At the GLLB-SC level, Ca2PbSnTe4 (R-3m) shows a calculated GLLB-SC direct–fundamental gap difference of 0.00 eV.